{"formula": "In4AsP3S4", "sg": "Cm, #8", "xc": "DFT-r2SCAN", "conventional cell volume (Z = 2) [Å³]": 505.2, "volume per atom [Å³]": 21.05}
{"formula": "Cs2SiF6", "sg": "Fm-3m, #225", "xc": "r2SCAN+D3(BJ)-ATM", "conventional cell volume [Å³]": 689.5, "number of formula units Z": 4}
{"formula": "intermetallic Ca3RhIn", "sg": "Fmmm, #69", "xc": "DFT-r2SCAN", "conventional cell volume (40 atoms) [Å³]": 1078}
{"formula": "SnGeSi4", "sg": "P3m1", "xc": "GFN1-xTB (tight binding)", "conventional cell volume (Z = 1) [Å³]": 143.0}
{"formula": "intermetallic TiW2Al5", "sg": "P4/mmm, #123", "xc": "TPSS", "conventional cell volume [Å³]": 121.1, "number of atoms in the cell": 8}
{"formula": "BiTeF", "sg": "P3m1, #156", "xc": "rev-vdW-DF2", "conventional cell volume (3 atoms) [Å³]": 75.00}
{"formula": "vanadium tin telluride VSn4Te10", "sg": "P-3m1, #164", "xc": "r2SCAN+D3(BJ)", "remark": "doubtful: it relaxed to a cell whose proportions differ from the given one's by over 8%", "conventional cell volume [Å³]": 466.7, "number of formula units Z": 1}
{"formula": "barium tin sulfide Ba3Sn2S7", "sg": "I4/mmm, #139", "xc": "DFT-PBEsol", "conventional cell volume (24 atoms) [Å³]": 623.2, "volume per atom [Å³]": 25.97}
{"formula": "B19 MoIr", "sg": "Pmma", "xc": "DFT-PBE", "conventional cell volume [Å³]": 59.81, "number of formula units Z": 2}
{"formula": "Hf5Al3N", "sg": "P63/mcm", "xc": "DFT-r2SCAN", "conventional cell volume (Z = 2) [Å³]": 317.5}
{"formula": "lanthanum yttrium germanide LaY2Ge", "sg": "Cmcm, #63", "xc": "DFT-r2SCAN", "conventional cell volume (Z = 4) [Å³]": 483.8}
{"formula": "Ga6NP4As", "sg": "R3, #146", "xc": "DFT (LDA)", "conventional cell volume (hexagonal axes, Z = 3) [Å³]": 663.2}
{"formula": "intermetallic Ba2Au5Zn3", "sg": "Ibam, #72", "xc": "DFT-r2SCAN", "conventional cell volume [Å³]": 922.0, "number of atoms in the cell": 40}
{"formula": "LiIrSi2O6", "sg": "R3, #146", "xc": "HISS", "conventional cell volume (hexagonal axes, 30 atoms) [Å³]": 251.6, "volume per atom [Å³]": 8.387}
{"formula": "zircon-type CeSiO4", "xc": "DFT-HSE06", "conventional cell volume (Z = 4) [Å³]": 300.2}
{"formula": "Cd2Zn2S3Se", "sg": "P3m1", "xc": "Stillinger-Weber (force field)", "conventional cell volume [Å³]": 183.6, "number of formula units Z": 1}
{"formula": "Lu3Ru2Ge3", "sg": "Cmcm", "xc": "DFT-r2SCAN", "conventional cell volume (Z = 4) [Å³]": 606.1}
{"formula": "Li2OsTaO6", "sg": "Pc", "xc": "DFT-r2SCAN", "conventional cell volume (Z = 2) [Å³]": 203.4}
{"formula": "tin niobium sulfide SnNb3S6", "sg": "P63/mcm, #193", "xc": "DFT-r2SCAN", "conventional cell volume (Z = 2) [Å³]": 425.8, "volume per atom [Å³]": 21.29}
{"formula": "L12 Pd3Sn", "xc": "PET-OMAD-S (machine-learned potential)", "conventional cell volume [Å³]": 62.67, "number of atoms in the cell": 4, "volume per atom [Å³]": 15.67}
{"formula": "ordered Cd0.4Zn0.6S0.6Se0.4", "sg": "Imm2, #44", "xc": "Stillinger-Weber (force field)", "conventional cell volume (20 atoms) [Å³]": 458.0}
{"formula": "barium lanthanum indium sulfide BaLa2In2S7", "sg": "Pbam, #55", "xc": "DFT-HSE06", "conventional cell volume (24 atoms) [Å³]": 592.3}
{"formula": "silver lead chloride AgPbCl3", "sg": "Pm, #6", "xc": "DFT-PBEsol", "conventional cell volume [Å³]": 159.3, "number of atoms in the cell": 5}
{"formula": "ordered Na0.5Cs0.5LaTe2", "sg": "P2/m, #10", "xc": "AM05", "conventional cell volume (8 atoms) [Å³]": 316.7}
{"formula": "GdCo2Ni2B", "sg": "Cmmm", "xc": "DFT-r2SCAN", "conventional cell volume (Z = 4) [Å³]": 298.8}
{"formula": "intermetallic ZnInGa5", "sg": "P4/mmm, #123", "xc": "DFT-r2SCAN", "conventional cell volume (Z = 1) [Å³]": 134.5}
{"formula": "Gd7LuNi8O16", "sg": "P-1", "xc": "DFT-HSE06", "conventional cell volume [Å³]": 509.4, "number of formula units Z": 1}
{"formula": "rubidium strontium manganese oxide RbSrMnO3", "sg": "Cmce, #64", "xc": "PBE+U", "conventional cell volume [Å³]": 847.7, "number of atoms in the cell": 48, "volume per atom [Å³]": 17.66}
{"formula": "Ruddlesden-Popper Sr2TiO4", "sg": "I4/mmm, #139", "xc": "rigid-ion Morse (force field)", "conventional cell volume [Å³]": 193.8, "number of atoms in the cell": 14, "volume per atom [Å³]": 13.84}
{"formula": "intermetallic Pd4Al3Sn", "sg": "R3, #146", "xc": "DFT-r2SCAN", "conventional cell volume (hexagonal axes, Z = 3) [Å³]": 370.0, "volume per atom [Å³]": 15.42}
{"formula": "WSSe", "sg": "Cm, #8", "xc": "PET-MAD-S 1.6+D3(BJ) (machine-learned potential)", "conventional cell volume [Å³]": 231.2, "number of atoms in the cell": 12}
{"formula": "osmium aluminum silicide Os2AlSi2", "sg": "I4/mmm, #139", "xc": "vdW-DF-cx", "conventional cell volume (10 atoms) [Å³]": 133.6}